Computed values

When rhombohedral GaSb$_3$STe$_5$ [R3m] is calculated with r²SCAN+rVV10, the cell volume (hexagonal axes, Z = 3) is 891.5 Å³.

We ran r²SCAN on monoclinic K$_3$AlO$_3$ [C2/m] and found that its volume of the conventional unit cell (28 atoms) is 480.2 Å³.

When tetragonal CaCu$_2$O$_2$ [I4$_1$/amd] is calculated with PBEsol, the unit cell volume is 257.6 Å³, the number of formula units Z is 4 and the volume per atom is 12.88 Å³.

When BaIn4P [Cmmm] is calculated with r²SCAN, the unit-cell volume is 1036 Å³ and the number of atoms in the cell is 36.

When hexagonal YRhSn [P$\bar{6}$2m] is calculated with r²SCAN, the unit cell volume is 188.5 Å³ and the number of formula units Z is 3.

We ran MACE-MPA-0 (machine-learned potential) on WIrO4 [P21/c] and found that its unit cell volume is 139.5 Å³ and its number of atoms in the cell is 12.

We ran rev-vdW-DF2 on rhombohedral GeH [R$\bar{3}$m] and found that its conventional cell volume (hexagonal axes, 12 atoms) is 204.8 Å³.

When Y2Rh2Zn [Immm] is calculated with MACE-MPA-0 (machine-learned potential), the unit-cell volume (Z = 2) is 203.5 Å³ and the volume per atom is 20.35 Å³.